Simulation summary

Formula, Symmetry, Case, Method, Remark, Result
CrMo2Nb, F-43m, -, r2SCAN meta-GGA, "metallic, and in good metals electrons carry most of the heat", B/G ratio 2.40; longitudinal sound velocity vL 6.08 km/s; vt 3.15 km/s; average sound velocity 3.53 km/s; TD 423 K; theoretical minimum κL 1.1 W m-1 K-1
Mn3MgSe4, Pmn2_1, -, r²SCAN+rVV10, -, maximum integrated spin magnetization within an atomic sphere 4.26 μ_B; ΔE (lowest non-altermagnetic order minus lowest altermagnetic order) -1.5 meV per magnetic atom
NiCu2O2, C2/c, -, r²SCAN+U, -, first-order pressure coefficient of the electronic gap 22.1 meV/GPa; calculated band gap volume deformation potential -1.30 eV; log-log slope of magnetic moment versus volume 0.12; bulk modulus −V(∂P/∂V) 58.6 GPa
ZrIrPtZn, I-4m2, -, r2SCAN meta-GGA, -, 4d orbital population per Zr atom (occupied states) 3.2; centroid of the occupied Zr 4d PDOS (EF = 0) -3.28 eV; 5d orbital population per Ir atom (occupied states) 8.2; centroid of the occupied Ir 5d PDOS (EF = 0) -2.78 eV; 5d orbital population per Pt atom (occupied states) 9.0; centroid of the occupied Pt 5d PDOS (EF = 0) -3.93 eV
SrCa3Te2S2, Cmmm, -0.75% biaxial strain in the (001) plane, DFT (PBEsol), -, lowest Γ-point phonon frequency excluding acoustic modes (imaginary reported as negative) 46.25 1/cm; one-third of the trace of the high-frequency dielectric tensor 6.010; direction-averaged n(0) 2.451
In3Al3Os2Hf4, P-3m1, 2 + 2 superlattice, DFT (PBEsol), -, Debye temperature derived from elastic moduli 334.4 K
Y6P5Se, C2/m, -, r2SCAN meta-GGA, -, volume-specific absorption cross-section σ_abs/V of a small sphere in H₂O (400–700 nm) 10 μm²/μm³; volume-specific absorption cross-section σ_abs/V of a small sphere in H₂O (700–1350 nm) 7.2 μm²/μm³
CoHgKCl5, C2/c, -, r²SCAN+U+rVV10, -, distance between the nearest cobalt and chlorine atoms 2.27 Å; distance between the nearest mercury and chlorine atoms 2.49 Å; distance between the nearest potassium and chlorine atoms 3.09 Å
L12 Pt3Fe, -, -, r2SCAN meta-GGA, -, imaginary part of the dielectric constant due to interband transitions at 0.5 eV 32; imaginary part of the dielectric constant due to interband transitions at 0.75 eV 70; imaginary part of the dielectric constant due to interband transitions at 1 eV 81; imaginary part of the dielectric constant due to interband transitions at 1.25 eV 68; imaginary part of the dielectric constant due to interband transitions at 1.5 eV 67; imaginary part of the dielectric constant due to interband transitions at 2 eV 39
ZnSnO3, C2/m, -, DFT (PBEsol), -, ΔHf -1.59 eV atom⁻¹
Ta5Si3 on diamond(110), -, -, r²SCAN with HSE06 band edges, this method failed its lab check, n-SBH 4.16 eV; p-SBH 1.14 eV
thallium cadmium triiodide (TlCdI3), Pnma, (001) surface plane, "HSE06, as a correction to r²SCAN+rVV10", -, surface IP (HSE06) 6.23 eV; E_vac − EC (HSE06) 3.39 eV